1. monoclinic ScBiS2 (#15): PBEsol lowest optical phonon at the zone centre (negative if imaginary) 33.09 cm⁻¹
2. tetragonal Sr2RhAu3Sn4 (#115): r²SCAN interband ε2 (0.5 eV) 44, interband ε2 (0.75 eV) 36, interband ε2 (1 eV) 38, interband ε2 (1.25 eV) 26, interband ε2 (1.5 eV) 17, interband ε2 (2 eV) 9.7
3. Au3As (Pm-3m): WC volume 29 Å³/atom
4. Nb3S5 (P1), electrons: r2SCAN with spin–orbit coupling (remark: The undoped crystal's own electrons and holes change the coefficient by 10 μV/K or more up to 10²⁰ per cm³ at 300 K, up to 10²¹ at 600 K and up to 10²¹ at 900 K, and the second set's often at heavier doping and lower temperature too. Those values, of which some even have their sign reversed, hang on the overlap, and on giving electrons and holes the same relaxation time. r2SCAN can close a real gap. HSE06 gives these bands no gap) Seebeck coefficient at 300 K (doping 1e+18 per cm³) 4 μV/K, Seebeck coefficient at 300 K (doping 1e+19 per cm³) -4 μV/K, Seebeck coefficient at 300 K (doping 1e+20 per cm³) -63 μV/K, Seebeck coefficient at 300 K (doping 1e+21 per cm³) -35 μV/K
5. chalcopyrite ZnGeP2, mobile electrons: HSE06 with spin–orbit coupling Seebeck coefficient at 600 K (doping 1e+18 per cm³) -602 μV/K, Seebeck coefficient at 600 K (doping 1e+19 per cm³) -405 μV/K, Seebeck coefficient at 600 K (doping 1e+20 per cm³) -224 μV/K, Seebeck coefficient at 600 K (doping 1e+21 per cm³) -106 μV/K
6. trirutile Ta2VO6, Ge_O center (site 1 of 2), on 1 of 24 sublattice sites: OFR2 (remark: not the ground state; doubtful: it includes the strain energy of another functional's geometry) substitution energy 8.7 eV
7. Ca2GeS4 (Pnma), electrons: HSE06 with spin–orbit coupling Seebeck coefficient at 900 K (doping 1e+18 per cm³) -695 μV/K, Seebeck coefficient at 900 K (doping 1e+19 per cm³) -497 μV/K, Seebeck coefficient at 900 K (doping 1e+20 per cm³) -300 μV/K, Seebeck coefficient at 900 K (doping 1e+21 per cm³) -114 μV/K
8. hexagonal Ru(0001) on an orthorhombic PtO2(110) substrate: r2SCAN+rVV10 shortest distance across 1.96 Å, interface dipole -2.11 eV
9. Y3Ge7 (Cmmm), +2.4% biaxial strain in the (001) plane: r²SCAN longest distance from Ge to its first shell of neighbours 3.129 Å, strain normal to the (001) plane -2.081 %
10. CaZnSn2 (P4/mmm): r²SCAN elastic constant (C11) 70.9 GPa, elastic constant (C12) 42.7 GPa, elastic constant (C13) 35.1 GPa, elastic constant (C33) 78.4 GPa, elastic constant (C44) 20.1 GPa, elastic constant (C66) 25.5 GPa
11. hexagonal Zr6Ni20P13 (#174): r²SCAN formation energy -0.9 eV/atom
12. rhombohedral CrTi2ZrN4(11-20) slab (#160), 7.6 Å thin film: r²SCAN net magnetic moment 0.4 μB/atom